Simulation summary

As measured, MoSe2 (phase not stated) has a hole mass of 0.75 m_e (monolayer, spin-resolved, heavier of two spin-split valence bands). At the LDA (VWN) level, 3R-molybdenum diselenide (ε_[0001] = -2%, uniaxial) shows an orientationally averaged effective hole mass (harmonic average) of 0.940 m0.